We ran PET-MAD-S 1.6 (machine-learned potential) on GaZnInO₄ (R3m) and found that its volume of the conventional unit cell (hexagonal axes) is 244.3 Å³ and its number of formula units Z is 3.
When VF2 (P42/mnm) is calculated with PBE, the volume of the unit cell is 76.63 Å³ and the number of atoms in the cell is 6.
When NbFeSb (F4̄3m) is calculated with optB88-vdW, the conventional cell volume (12 atoms) is 211.3 Å³.
We ran r2SCAN on NaCaBi2 (P4/mmm) and found that its cell volume V (4 atoms) is 116.8 Å³.
When VNiGa₂ (P4/mmm) is calculated with LDA, the volume of the unit cell (Z = 1) is 49.21 Å³ and the volume per atom is 12.30 Å³.
We ran HSE12s on MgRhAgGa (F4̄3m) and found that its unit-cell volume (16 atoms) is 244.5 Å³.
When BaSr₄Nb₄O₁₅ (P3m1) is calculated with r2SCAN, the volume of the unit cell is 326.4 Å³ and the number of formula units Z is 1.
When LaAuO₂ (R3̄m) is calculated with SevenNet-0 (machine-learned potential), the unit cell volume (hexagonal axes) is 236.7 Å³, the number of atoms in the cell is 12 and the volume per atom is 19.73 Å³.
When Co₂MnNiB₂ (Fmm2) is calculated with HSE06, the cell volume is 221.3 Å³, the number of formula units Z is 4 and the volume per atom is 9.222 Å³.
We ran PBEsol on Ag2TaNbO6 (R3) and found that its unit cell volume (hexagonal axes) is 359.3 Å³ and its number of formula units Z is 3.
We ran rev-vdW-DF2 on Bi2GeI2 (R-3m) and found that its conventional cell volume (hexagonal axes) is 553.8 Å³ and its number of atoms in the cell is 15.
We ran PBEsol on cubic antiperovskite Ca3GeO (Pm-3m) and found that its unit cell volume (5 atoms) is 102.3 Å³.
When CaSc₄O₆ (Cmcm) is calculated with r2SCAN, the unit-cell volume is 510.4 Å³ and the number of atoms in the cell is 44.
When CaCu₂Si₂ (I4/mmm) is calculated with MACE-MPA-0 (machine-learned potential), the cell volume V is 165.3 Å³ and the number of formula units Z is 2.
When MnPd (P4/mmm) is calculated with mBEEF, the conventional cell volume (2 atoms) is 29.71 Å³.
When full-Heusler Ru₂VSi is calculated with SCAN, the unit-cell volume is 202.9 Å³ and the number of formula units Z is 4.
When trirutile-type Li₂TiF₆ is calculated with PBEsol, the cell volume (Z = 2) is 191.4 Å³.
When AuPClF₃ (P2₁/m) is calculated with r2SCAN+D4, the unit cell volume (12 atoms) is 222.2 Å³ and the volume per atom is 18.52 Å³.
We ran r2SCAN+rVV10 on Heusler Ni₂HfAl and found that its unit cell volume (Z = 4) is 218.7 Å³.
When Cu2ZnIn2Se4S (Cm) is calculated with HSE06, the unit-cell volume (Z = 2) is 477.0 Å³.
When CaNiAsH (P4/nmm) is calculated with r2SCAN, the unit-cell volume (Z = 2) is 120.2 Å³ and the volume per atom is 15.02 Å³.
We ran r2SCAN+rVV10 on Sn3NbTe5 (P1) and found that its volume of the unit cell is 1127 Å³, its number of atoms in the cell is 36 and its volume per atom is 31.31 Å³.
When Hf₄Ir₇Ge₆ (Im3̄m) is calculated with r2SCAN, the cell volume V (Z = 2) is 542.3 Å³.
We ran PBEsol on wurtzite BP and found that its cell volume V (Z = 2) is 46.17 Å³ and its volume per atom is 11.54 Å³.
We ran r2SCAN on Cs₂LiMnCl₆ (Fm3̄m) and found that its conventional cell volume is 1037 Å³ and its number of formula units Z is 4.
We ran PBEsol on Sc₃Ga₂N₅ (I4̄m2) and found that its unit cell volume is 261.0 Å³ and its number of formula units Z is 2.
We ran r2SCAN on HfTi₂P (P4₂/n) and found that its cell volume (32 atoms) is 532.2 Å³.
When ScMgIn (P6₃/mmc) is calculated with r2SCAN+rVV10, the volume of the unit cell is 131.0 Å³, the number of atoms in the cell is 6 and the volume per atom is 21.84 Å³.
When YTiO (P4/nmm) is calculated with MACE-MPA-0 (machine-learned potential), the unit cell volume (6 atoms) is 94.32 Å³.
When Ga₆BN₂As₅ (Cm) is calculated with PET-OMat-S (machine-learned potential), the unit cell volume is 516.8 Å³, the number of atoms in the cell is 28 and the volume per atom is 18.46 Å³.
We ran PBEsol on Ba₂SiS₅ (Cm) and found that its unit cell volume (16 atoms) is 416.5 Å³.
We ran PBEsol on PdCu2Ag (P4/mmm) and found that its conventional cell volume is 53.88 Å³ and its number of atoms in the cell is 4.